Crystal & Symmetry & Case & Functional & Remark & Result \\
\hline
Ba2NdCu2NbO8 & P4/mmm & - & r²SCAN shifted to the HSE06 gap & - & refractive index perpendicular to the c axis at 589 nm 2.67; refractive index for 589 nm light polarised parallel to the c-axis 2.20 \\
GaRh4Fe3 & P4/mmm, #123 & - & r²SCAN with spin–orbit coupling & - & magnetization due to electron spin 1.45 T \\
IrRhNiTa & Pmmm, #47 & - & r²SCAN & - & reflectance at a wavelength of 450 nm 63 %; reflectance at a wavelength of 550 nm 61 %; reflectance at a wavelength of 633 nm 59 %; reflectance at a wavelength of 650 nm 58 % \\
ZnNi2CoSc4 & R-3m, #166 & - & r²SCAN & - & mean net atomic charge of Sc from Bader analysis 1.47 e; mean net atomic charge of Co from Bader analysis -1.49 e; mean net atomic charge of Ni from Bader analysis -1.60 e; mean net atomic charge of Zn from Bader analysis -1.18 e \\
W2MoB2 & P4/mbm & - & LDA & - & computed VBM–CBM gap 0.00 eV \\
Co4Pt5In & P4/mmm & - & HSE06 & doubtful: the cell isn't fully relaxed & net magnetic moment μ 1.04 Bohr magnetons per atom \\
AlAu4Mg(11-2) & C2/m, #12 & AlAu4Mg termination above AlAu4Mg & r²SCAN & - & γ_surf 0.83 J m-2 \\
Zn2YGe & P4/mmm, #123 & - & r²SCAN & - & computed VBM–CBM gap 0.00 eV \\
Cu4La4O4Se3S & P4mm, #99 & - & HSE06 & - & high-frequency dielectric constant 6.34; refractive index (RI) 2.52; optical birefringence 0.177; optical reflectivity at photon energies below Eg 0.186; electronic polarizability 43.6 Å³ per formula unit \\
Al2P2Se6 & R3 & - & r²SCAN+rVV10 & - & ΔE(VB1–VB2) 1.33 eV \\
Sc6MgAl & P4/mmm & - & r²SCAN & - & width of the energy range where the principal components of Re ε differ in sign 0.00 eV; interband ε2 averaged over 800–2500 nm 38 \\
Y4C2TeSe & P-6m2 & - & r²SCAN & - & wavelength at the reflectance minimum 410 nm; dip reflectance 24 % \\
LiScSi2O6 & C2/c & (110) surface, ending in O over Sc, from the bulk band edges & r²SCAN & - & E_vac − E_CBM 2.28 eV \\
PuS2Br2 & C2/m & - & r²SCAN+rVV10 & - & valence-band hole effective mass at an angle of 4° to the reciprocal axis c* 4.3 m₀; hole mass 4° off the a-axis 10 m₀; mh* (∥ b) 19 m₀ \\
sapphire (aluminum(III) oxide) & - & - & r²SCAN & - & heat capacity per unit mass at 300 K 0.786 kJ/(kg K) \\
CrTa4 & - & (100) film, slab thickness ca. 7 Å, Miller indices {210} in the underlying cubic lattice, Nb substitution at the outermost Ta positions & HSE06 & - & work function Φ 3.91 eV \\
Y2AuAl8 & P4/mmm & - & r²SCAN & - & bare plasma frequency ωpl 4.58 eV; rms electron group velocity at EF 6.70 ×10⁵ m/s; ρλ 17.6 ×10⁻¹⁶ Ω m²; ωp,min 3.10 eV; Drude plasma energy (maximum over directions) 5.16 eV; figure of merit ρλ along the optimal transport axis 14.7 ×10⁻¹⁶ Ω m² \\
CsAs4O6Br & P6/mmm, #191 & - & r²SCAN with spin–orbit coupling & - & band gap Eg including spin-orbit coupling (r2SCAN) 3.59 eV \\
Sc5NS4 & I4/m & - & r²SCAN & - & electronic density of states at the Fermi level N(EF) 0.49 per eV per atom \\
AlBaGeH & P3m1, #156 & - & r²SCAN & signs depend on the cell's orientation & ionic Pockels tensor component r33^ion 2.97 pm/V; ionic Pockels tensor component r51^ion 1.11 pm/V; ionic Pockels tensor component r22^ion 0.83 pm/V; ionic Pockels tensor component r13^ion 1.03 pm/V \\
Au2BeSiTeSe3 & P1, #1 & - & HSE06 & - & computed minimum direct band gap 1.807 eV \\
potassium trithiostannate & P-1, #2 & - & r²SCAN+rVV10 shifted to the HSE06 gap & - & RI (long-wavelength limit) 2.01; high-frequency dielectric constant 4.05; n(589 nm) 2.10; Δn (long-wavelength limit) 0.125; optical anisotropy Δn (589 nm) 0.141; Abbe no. 16 \\
RhGaMgO4 & P4_122, #91 & - & r²SCAN & - & mean net atomic charge of Mg from Bader analysis 1.75 e; mean net atomic charge of Ga from Bader analysis 1.98 e; mean net atomic charge of Rh from Bader analysis 1.33 e; mean net atomic charge of O from Bader analysis -1.27 e \\
Ca3PI3 & I4_132, #214 & - & DD-r²SCANH with spin-orbit coupling & - & bandgap difference (lowest direct − fundamental, DD-r2SCANH) 0.00 eV \\
MnPbNa2Br6 & R3, #146 & - & r²SCAN+U+rVV10 & - & CBM effective mass 2.20 m₀ \\
CuNi3Ca2P4 & P-4m2, #115 & - & r²SCAN & - & minimum Ni–P interatomic distance 2.26 angstrom; minimum Cu–P interatomic distance 2.36 angstrom; minimum Ca–P interatomic distance 3.00 angstrom \\
ZnZr3N(110) & Cmcm, #63 & 12.7 Å thick & r²SCAN+rVV10 & - & γ_surf 2.37 J m-2 \\
gamma-GaSe & R3m & V substituting for Se (site 2 of 2), 1 in 14 & r²SCAN+rVV10 & doubtful & total spin moment ms of the cell 5 μB; largest atomic spin magnetic moment 3.259 μB \\
C28H32Br2CuN8O2 & P-1 & - & r²SCAN+rVV10 & - & electron DOS effective mass 13 m₀; effective density of states in the conduction band at 300 K 1.1e+21 per cm³; energy of the next same-spin conduction band above the lowest conduction band 1.75 eV; energy offset to the CBM of the other spin channel 1.75 eV; density of states effective mass of holes 18 m₀; effective DOS Nv (T = 300 K) 1.9e+21 per cm³ \\
Nb2CaBaB8 & Immm, #71 & - & r²SCAN & without LO-TO splitting & highest-frequency Γ mode without LO–TO splitting 798 cm⁻¹ \\
ZrHf3O8(1-11) & P1, #1 & - & r²SCAN+rVV10 & - & γ_surf 1.66 J m-2 \\
Ni7GdO12 & Im-3, #204 & - & r²SCAN+U & - & gadolinium electric field gradient (Vzz) 0.00 ×10²¹ V/m²; oxygen electric field gradient (Vzz) -11.8 ×10²¹ V/m²; O quadrupolar asymmetry parameter ηQ 0.31; magnitude of e²qQ/h at the O site 7.31 MHz; highest O NQR frequency 2.15 MHz \\